DFT results

Task: estimate the r2SCAN+U+rVV10 result for Ag2 Br6 Rb1 V1 [P1].
Answer: magnetisation 0.081 T

Q: What does r2SCAN+rVV10 give for Cr1 Na3 Te6 V2 [C2/m]?
A: The magnetisation is 0.27 T and the spin polarisation at Fermi level is 73 %.

Task: estimate the r2SCAN result for Na1 O8 Rb2 [C2/m].
Answer: magnetisation 0.31 T and spin polarisation at Fermi level -100 %

Task: estimate the r2SCAN result for Ca2 Ni15 Zn2 [R-3m].
Answer: magnetisation 0.35 T and spin polarisation at Fermi level -65 %

Q: What does r2SCAN give for Ga2 Mn1 Ni2 [P-3m1]?
A: The magnetisation is 0.68 T and the spin polarisation at Fermi level is 16 %.

Q: What does r2SCAN+rVV10 give for Cr2 Se6 Ta1 [C2/m]?
A: The magnetisation is 0.31 T and the spin polarisation at Fermi level is 42 %.

Task: estimate the r2SCAN result for Fe3 P4 Pt1 [Pm].
Answer: magnetisation 0.058 T and spin polarisation at Fermi level 24 %

Q: What does r2SCAN give for C10 Eu1 [Im-3]?
A: The magnetisation is 0.75 T and the spin polarisation at Fermi level is 33 %.